Simulation summary

formula	space group	functional	net magnetic moment [μB per formula unit]
tetragonal Mg5VO6	P4/mmm	r2SCAN	0.00